Computed values

According to r2SCAN+rVV10, K2Te(110) (Fm-3m) grown on Sr3Ti2O7(001) (I4/mmm) has a work of separation W_sep of 0.415 J/m^2, a closest atomic contact across the interface of 2.80 Å and an interfacial dipole shift of 0.717 eV. According to r2SCAN, Y3Sc3CoIn2 (P-62m) has a (ρλ)_max (worst transport axis) of 44.2 ×10⁻¹⁶ Ω m² and a spin polarization P of the electric current of 8 %. According to r2SCAN+rVV10, Y4TlS2 (Cmcm) has a modulus of rigidity of 41 GPa and a Young's modulus of elasticity of 104 GPa. According to r2SCAN, Chevrel-phase LaMo6S8 has a maximum phonon wavenumber of 437 cm^-1, a mean phonon frequency of 241 cm^-1, a θ_D (from mean phonon frequency) of 461 K, a largest gap in the vibrational density of states (VDOS) of 55 cm^-1, a vibrational energy at 0 K of 44.7 meV atom⁻¹ and a c_v at 298 K of 0.340 J/g·K. According to r2SCAN, ErCu2Si2 (I4/mmm) has an imaginary dielectric function ε_2 (interband only) at 0.5 eV of 27, an imaginary dielectric function ε_2 (interband only) at 0.75 eV of 24, an imaginary dielectric function ε_2 (interband only) at 1 eV of 19, an imaginary dielectric function ε_2 (interband only) at 1.25 eV of 16, an imaginary dielectric function ε_2 (interband only) at 1.5 eV of 21 and an imaginary dielectric function ε_2 (interband only) at 2 eV of 19. According to r2SCAN+rVV10, a-Zr11.7Te21.7O66.7 (remark: a learned potential made the glass) has a density d of 5.35 g cm⁻³. At the r2SCAN+rVV10 with HSE06 band edges level, Ir(001) deposited on MoO3(100) shows a φ_Bn of 0.38 eV. According to r2SCAN, Sr3Al2HfO9 (P-3m1) has a 3p orbital population per Al atom (occupied states) of 0.6, a DOS-weighted average of E − E_F over occupied Al 3p states of -3.59 eV, a 5d orbital population per Hf atom (occupied states) of 1.9, a DOS-weighted average of E − E_F over occupied Hf 5d states of -2.99 eV, a 2p orbital population per O atom (occupied states) of 5.1 and a DOS-weighted average of E − E_F over occupied O 2p states of -2.01 eV. According to r2SCAN+rVV10, BiAuS2 (P1) has an energy spacing of the two uppermost valence bands of 0.44 eV. According to HISS, Cr4N (Cmmm) (remark: doubtful: it relaxed to a cell whose proportions differ from the given one's by over 8%) has a computed band-gap energy of 0.00 eV. According to r2SCAN, L10 FePt has a lowest zone-center optical phonon frequency (negative if imaginary) of 159.1 cm^-1. At the r2SCAN level, A15 Mo3Si (Pm-3n) shows a small-sphere absorption in water over the 400–700 nm range of 8.6 μm²/μm³ and a small-sphere absorption in water over the 700–1350 nm range of 4.3 μm²/μm³.